At the r2SCAN+U level, Rb3FeO3 (C2/m) shows a vibrational entropy (50 K) of 36.4 J/(mol K), a vibrational entropy (100 K) of 93.1 J/(mol K), a vibrational entropy (200 K) of 177.1 J/(mol K), a vibrational entropy (298 K) of 235.9 J/(mol K), a vibrational entropy (600 K) of 349.3 J/(mol K) and a vibrational entropy (1000 K) of 436.8 J/(mol K).
At the r2SCAN level, Pr(SO$_4$)(OH) (P2$_1$/c, #14) shows a vibrational entropy (50 K) of 11.2 J/(mol K), a vibrational entropy (100 K) of 39.2 J/(mol K), a vibrational entropy (200 K) of 92.8 J/(mol K), a vibrational entropy (298 K) of 137.6 J/(mol K), a vibrational entropy (600 K) of 240.0 J/(mol K) and a vibrational entropy (1000 K) of 328.8 J/(mol K).